Calculated properties

compound, symmetry, system, functional, theoretical band-gap energy [eV], experiment
triclinic C22H16Cd3N30S6, "P-1, no. 2", -, HSE06 hybrid DFT, 4.6, -
rhombohedral Zr3C2Bi2, "R-3m, no. 166", -, r²SCAN+D4, 0.0, -
trigonal strontium yttrium sulfide SrY2S3, "P-3m1, no. 164", -, HSE06 hybrid DFT, 0.0, -
chalcopyrite-type ZnGeP2, -, +2.25% shear strain between [100] and [001], HISS+SOC, 2.1, unstrained ZnGeP2 (I-42d): band gap = 2.2 eV
tetragonal sodium lithium tantalum sulfide Na2LiTaS4, "P-42m, no. 111", +2% uniaxial strain along [100], rSCAN, 3.5, -
triclinic C6H12N2S4, "P-1, no. 2", at 1 GPa, HISS, 1.4, -
orthorhombic uranium chromium boride UCrB4, "Pbam, no. 55", -, r2SCAN meta-GGA, 0.0, -
cubic Li-Mg-Pd-Sn compound LiMgPdSn, "F-43m, no. 216", -, r2SCAN meta-GGA, 0.0, -
monoclinic Mo-Ag compound Mo5Ag2, "C2/m, no. 12", on the lattice of Mo5Cu2, HSE06 hybrid DFT, 0.0, -
CuHg2InSe4, I-4, -, GGA-PBEsol, 0.0, -
monoclinic C14H12BF2NO2, "Cc, no. 9", -, HSE06 hybrid DFT, 2.9, -
Zr8Rh2CuAg, Pmma, 2 + 2 superlattice, GGA-PBEsol, 0.0, -
monoclinic YLu2F3Br6, "C2/m, no. 12", -, rVV10, 3.4, -
trigonal calcium magnesium tin fluoride CaMgSnF6, "P312, no. 149", -, r2SCAN meta-GGA, 4.5, -
Mn2(BO3)F, Pnma, -, HSE06 hybrid DFT, 4.0, -
Cu2HgSiSe2.5S1.5, Pmn21, random alloy, HSE06 hybrid DFT, 1.3, -